H<sub>6</sub>Pd<sub>2</sub>Sc<sub>5</sub> (I4/mmm) | r2SCAN | weight fraction released as H<sub>2</sub> in the first step 0.91 %